First-principles data

orthorhombic Al2BAs3 [Imm2] was studied in HSE03, where its calculated band-gap energy equals 1.26 eV.
the Zr3Mn/amorphous hafnium oxide interface was studied in r2SCAN (remark: a learned potential made the glass), where its electrode work function (WF) after interface cleavage equals 3.357 eV and its unrelaxed interfacial separation energy per unit area equals 3.763 J/m^2.
tetragonal In3SbSe2 [I4/mmm] was studied in HSE06, where its volume per atom equals 26.1 Å^3/atom.
CB electrons in monoclinic Na2ZnGe2S6 [Cc] was studied in r²SCAN + spin-orbit coupling, where its Seebeck coefficient S at T = 900 K and doping concentration 1e+18 cm⁻³ equals -656 uV/K, its Seebeck coefficient S at T = 900 K and doping concentration 1e+19 cm⁻³ equals -458 uV/K, its Seebeck coefficient S at T = 900 K and doping concentration 1e+20 cm⁻³ equals -260 uV/K and its Seebeck coefficient S at T = 900 K and doping concentration 1e+21 cm⁻³ equals -75 uV/K.